## Au₇Cu (space group No. 69)
HSE12s results
calculated band gap: 0.00 eV

## Pb2ZrTiO6 (space group Cc)
r²SCAN results
volume: 13.7 Å³/atom

## O₉P₂Te₂ (space group No. 9), substitutional S impurity at the O site (S_O), under growth conditions most conducive to the defect, on the 4a site at (0.48, 0.11, 0.39)
r2SCAN with HSE06 band edges results
remark: further charges may be stable
formation energy with Fermi level at valence band top (charge +2): -2.26 eV
formation energy with Fermi level at valence band top (charge +1): -0.21 eV
formation energy with Fermi level at valence band top (charge 0): 0.92 eV

## BeHgS₂ (space group No. 31)
r²SCAN results
electron Frohlich coupling: 0.856
electron polaron binding: 26 meV
electron polaron mass: 0.28 m_e
hole Frohlich coupling: 1.85
hole polaron binding: 59 meV
hole polaron mass: 1.6 m_e

## Ca₂O₆RhV (space group No. 14)
r2SCAN+SOC results
valence spin splitting: 0.00 meV
valence spin splitting coefficient α: 0.00 eV Å
conduction spin splitting: 0.00 meV
conduction spin splitting coefficient α: 0.00 eV Å

## Al₂AsGaInSb₃ (space group No. 38)
PBEsol results
lowest optical phonon at the zone centre (negative if imaginary): 28.89 cm⁻¹

## Pd₆SnTi₃ (space group No. 2), 119Sn Mössbauer resonance
r²SCAN results
isomer shift against CaSnO3 or SnO2 (Sn): 1.56 mm/s
quadrupole splitting (Sn): 0.92 mm/s
field gradient Vzz (Sn): -10.2 ×10²¹ V/m²
field gradient's asymmetry (Sn): 0.77

## TiReS4 (space group P-3m1)
rev-vdW-DF2 results
density of states within about 0.4 eV of the Fermi level: 0.645 states/eV per atom
spin polarisation near the Fermi level: 5.51 %
largest spin moment on one atom: 0.281 μB